Computed values

HgCaCl₂ (R3̄m, No. 166) by r2SCAN+rVV10 -> m*_DOS (electrons) 1.5 m_0, effective density of states at the conduction band edge at room temperature 4.7e+19 cm^-3, energy of the next conduction band above the lowest one 0.23 eV, effective hole mass 1.4 m_0, hole DOS mass mdh 4.4 m_0, VB effective density of states at room temperature 2.3e+20 cm^-3
Ag₆Br₅F (P3m1, No. 156) by r2SCAN+rVV10 -> m*_DOS (electrons) 0.32 m_0, effective density of states at the conduction band edge at room temperature 4.5e+18 cm^-3, energy of the next conduction band above the lowest one 0.81 eV, effective hole mass 1.8 m_0, hole DOS mass mdh 3.0 m_0, VB effective density of states at room temperature 1.3e+20 cm^-3
C₁₆H₁₂ClFO₃S (P1̄, No. 2) by r2SCAN+rVV10 -> m*_DOS (electrons) 9.6 m_0, effective density of states at the conduction band edge at room temperature 7.5e+20 cm^-3, energy of the next conduction band above the lowest one 0.00 eV, effective hole mass 9.4 m_0, hole DOS mass mdh 8.7 m_0, VB effective density of states at room temperature 6.4e+20 cm^-3
Ga₅CuSe₈ (P4̄2m, No. 111) by r²SCAN -> m*_DOS (electrons) 0.16 m_0, effective density of states at the conduction band edge at room temperature 1.5e+18 cm^-3, energy of the next conduction band above the lowest one 0.60 eV, effective hole mass 1.4 m_0, hole DOS mass mdh 4.2 m_0, VB effective density of states at room temperature 2.2e+20 cm^-3